According to r2SCAN meta-GGA, ScZn<sub>2</sub>In [Cmcm] (remark: elastically unstable) has an elastic tensor component C<sub>11</sub> of 150 GPa, an elastic tensor component C<sub>12</sub> of 48.3 GPa, an elastic tensor component C<sub>13</sub> of 45.7 GPa, an elastic tensor component C<sub>22</sub> of 107 GPa, an elastic tensor component C<sub>23</sub> of 66.7 GPa and an elastic tensor component C<sub>33</sub> of 137 GPa.
According to r2SCAN+rVV10, InN (10-10) grown on LiCl (100) has a work of interfacial separation of 0.740 J/m^2, a d<sub>min</sub> (film–substrate) of 1.99 Å and an interfacial dipole of -0.198 eV.
At the r2SCAN+rVV10 level, Ba<sub>3</sub>Mg<sub>2</sub>Bi<sub>4</sub> [C2/m] shows a first-neighbor distance r(Mg–Bi) of 2.94 Å and a first-neighbor distance r(Ba–Bi) of 3.54 Å.
At the HSE06 hybrid DFT level, TaNb<sub>3</sub>Te<sub>8</sub> [P-6m2] shows a theoretical bandgap energy of 0.00 eV.